Calculated properties

Crystal	Symmetry	Theory	Result
Na(NH3)I	Cc, no. 9	rev-vdW-DF2	volume of the unit cell (Z = 4) 489.8 Å³
ZnHg3Se4	P-43m, no. 215	DFT-PBEsol	unit cell volume (8 atoms) 217.7 Å³